Li₃S₄ScZn (space group Pm) by r2SCAN meta-GGA => total magnetic moment per formula unit 0.00 μB
AgHg2AlS4 (space group I-42m) by r2SCAN meta-GGA => magnetic moment per formula unit 0.00 μB
MoVP2F2 (space group P-6m2) by LDA+U => total spin moment 0.14 μB per formula unit
AlCsTe₂ (space group I4/mcm) by r2SCAN+rVV10 => total magnetization per formula unit 0.00 μB
SrMn4Al2Ge4 (space group I4/mmm) by r2SCAN meta-GGA => net moment per formula unit 0.00 μB
CoFe₂Sn₃ (space group Cmmm) by LDA (VWN) (remark: doubtful: the result may owe much to the strain of another method's geometry) => total magnetic moment 3.29 μB per formula unit
lanthanum metaphosphate (space group C222₁) by r2SCAN meta-GGA => total magnetic moment 0.00 μB/formula unit
CoGaRhTi (space group I4̄m2) by GGA-PBEsol => total magnetic moment per formula unit 0.00 μB
Ir2Co3PtAl2 (space group Pmmm) by HSE06 hybrid DFT (remark: another spin order may be lower) => total magnetization per formula unit 6.79 μB
O₄RuSi (space group P2₁) by r2SCAN meta-GGA => total spin moment per formula unit 0.00 μB
Re3Al2Si4 (space group C2/m) by GGA-PBEsol => magnetic moment per formula unit 0.00 μB
Au₂LiTm (space group Fm3̄m) by GGA-PBE (remark: 4f moments left out) => magnetic moment 0.00 μB/formula unit
Be₃Mo₃Nb (space group P6̄m2) by r2SCAN+rVV10 => magnetic moment 0.00 μB per formula unit
AlB₄InMn₄ (space group Cmmm) by GGA-PBEsol (remark: doubtful: it relaxed to a cell whose proportions differ from the given one's by over 8%; another spin order may be lower) => total magnetic moment 1.04 μB/formula unit
Ga₃PSe₃ (space group C222₁) by r2SCAN+rVV10 => magnetic moment per formula unit 0.00 μB
AlCoPt₂ (space group P4/mmm) by GGA-PBEsol (remark: other calculations of this phase find no net moment) => magnetic moment 1.78 μB per formula unit
FeLuO₃ orthoferrite by revPBE+D3 (remark: in its own antiferromagnetic order) => total spin moment 0.00 μB/formula unit
Ca7GaMo8O32 (space group P1) by r2SCANh (remark: the magnetic order is undecided) => magnetic moment 1.00 μB/formula unit
Al₂FeRh (space group I4/mmm) by r2SCAN meta-GGA => net magnetic moment 0.00 μB per formula unit
NbO₄Rh (space group P4̄2₁m) by HSEsol => magnetic moment per formula unit 0.00 μB
Na2Cu(CO3)(SO4) (space group P21/m) by r2SCAN meta-GGA => total spin moment 1.00 μB/formula unit
MgNPS₂ (space group Cmc2₁) by r2SCAN+rVV10 => magnetic moment 0.00 μB per formula unit
ScNb2C3 (space group Pnma) by r2SCAN meta-GGA => total spin moment 0.00 μB per formula unit
lanthana (space group R3̄) by r2SCAN meta-GGA => net magnetic moment 0.00 μB/formula unit
CuDySe₃Sr (space group Pnma) by r2SCAN meta-GGA (remark: 4f moments left out) => total spin moment per formula unit 0.00 μB
Fe9Al2Ge (space group P-3m1) by r2SCAN meta-GGA (remark: another spin order may be lower) => total magnetization per formula unit 21.83 μB
CaCoSi₂ (space group Pbcm) by r2SCAN meta-GGA => total spin moment 0.00 μB/formula unit
calcium perrhenate (space group I4̄) by r2SCAN meta-GGA => magnetic moment per formula unit 0.00 μB
InCl (space group R3m) by r2SCAN+rVV10 => magnetic moment 0.00 μB per formula unit
Co₅NiRh₂ (space group Cm) by GGA-PBEsol (remark: another spin order may be lower) => magnetic moment 10.19 μB per formula unit
AsCaRb (space group P4/nmm) by r2SCAN meta-GGA => magnetic moment 0.00 μB per formula unit
CoU (space group I2₁3) by r2SCAN meta-GGA => total magnetization per formula unit 0.00 μB